r2SCAN meta-GGA gives Y2RuRhGe2 (Pmc21) a number of 4s electrons per germanium atom in filled states of 1.3, an occupied Ge 4s band centre relative to EF of -9.16 eV, a number of 4p electrons per germanium atom in filled states of 2.9 and an occupied Ge 4p band centre relative to EF of -3.16 eV.